[HSE06] Ac2ZnCoO6 [R-3]: computed direct gap Eg^dir = 2.47 eV, computed band gap with SOC = 1.97 eV
[HSE06] Li4RuSbO6 [C2, #5]: computed direct gap Eg^dir = 2.28 eV
[r²SCAN+rVV10] Na3PmAc2Te6 [C2/m, #12] (remark: 4f levels left out): computed direct gap Eg^dir = 1.88 eV, computed band gap with SOC = 1.51 eV, computed minimum vertical band gap in the presence of SOC = 1.66 eV
[HSE06] CaTiGeO5 [C2/c, #15]: computed direct gap Eg^dir = 4.53 eV
[HSE06] Ba2ScAlS5 [Cmc21]: computed direct gap Eg^dir = 3.03 eV, computed band gap with SOC = 2.87 eV
[HSE06] AuPS2 [Cm, #8]: computed direct gap Eg^dir = 1.22 eV, computed band gap with SOC = 0.97 eV, computed minimum vertical band gap in the presence of SOC = 1.20 eV
[r²SCAN] cubic barium titanate [Pm-3m, #221]: computed direct gap Eg^dir = 2.28 eV; vs expt.: band gap 3.41 eV (thermal gap from high-temperature equilibrium conductivity (above 600 C), conductivity minimum vs PO2)
[r²SCAN+rVV10] Fr2PdBr6 [Fm-3m, #225]: computed direct gap Eg^dir = 0.86 eV, computed band gap with SOC = 0.76 eV, computed minimum vertical band gap in the presence of SOC = 0.86 eV
[HSE06] LiMn2(P2O7)2 [P1]: computed direct gap Eg^dir = 1.68 eV
[HSE06] barium tetrafluoroborate [R-3m, #166]: computed direct gap Eg^dir = 11.10 eV, computed band gap with SOC = 11.00 eV
[HSE06] LiBaLuS3 [Cmcm]: computed direct gap Eg^dir = 2.90 eV, computed band gap with SOC = 2.67 eV
[r²SCAN+rVV10] KHfCl14 [P1, #1]: computed direct gap Eg^dir = 0.52 eV, computed band gap with SOC = 0.51 eV
[HSE06] ErCrO4 [I4122, #98] (remark: 4f levels left out): computed direct gap Eg^dir = 2.33 eV
[HSE06] KBaNbSe4 [P21/m]: computed direct gap Eg^dir = 2.47 eV, computed band gap with SOC = 2.44 eV
[HSE06] Ca2LaFe3O8 [Pmc21, #26]: computed direct gap Eg^dir = 3.58 eV
[HSE06] C14H12Br2HgN2O4 [C2/c, #15]: computed direct gap Eg^dir = 4.39 eV, computed band gap with SOC = 4.28 eV, computed minimum vertical band gap in the presence of SOC = 4.29 eV